Computed values

compound, symmetry, method, result
YNi₃Be₂, P6/mmm, DFT-r2SCAN, field gradient Vzz (Y) 6.73 ×10²¹ V/m²; field gradient's asymmetry (Y) 0.00; field gradient Vzz (Ni) -3.72 ×10²¹ V/m²; field gradient's asymmetry (Ni) 0.54; quadrupole coupling size (Ni) 14.6 MHz; highest NQR line (Ni) 7.64 MHz
Ag5AtF4, C2/m, DFT-r2SCAN, field gradient Vzz (At) -55.0 ×10²¹ V/m²; field gradient's asymmetry (At) 0.71
GeTe, P3m1, r2SCAN+rVV10, field gradient Vzz (Ge) -4.52 ×10²¹ V/m²; field gradient's asymmetry (Ge) 0.00; quadrupole coupling size (Ge) 21.4 MHz; highest NQR line (Ge) 3.57 MHz; field gradient Vzz (Te) -8.02 ×10²¹ V/m²; field gradient's asymmetry (Te) 0.00
KCdScCl₆, P-31c, r2SCAN+rVV10, field gradient Vzz (Sc) -0.188 ×10²¹ V/m²; field gradient's asymmetry (Sc) 0.00; quadrupole coupling size (Sc) 0.999 MHz; highest NQR line (Sc) 0.214 MHz; field gradient Vzz (Cl) -6.09 ×10²¹ V/m²; field gradient's asymmetry (Cl) 0.48